We ran r²SCAN+rVV10 on Cu2HgO4 (space group P4_2/mmc, #131) and found that its net magnetic moment is 0.00 μB/formula unit.